Within Boltzmann equation in PBEsol, AlGe2Si2As in Pmn21 (temperature: 300) is found to have an average phonon thermal conductivity at 300 K from Boltzmann transport with the PBEsol functional of 52.72 W/(m K), a smallest eigenvalue of κ_lat (PBEsol, phonon BTE, T = 300 K) of 42.40 W/(m K), a PBEsol-BTE phonon thermal conductivity anisotropy factor (maximum/minimum) at T = 300 K of 1.56, an average phonon linewidth-to-frequency ratio at 300 K from the Boltzmann transport equation with PBEsol of 0.24 % and a relative contribution of phonon coherences to the lattice thermal conductivity at 300 K (BTE, PBEsol) of 1.39 %.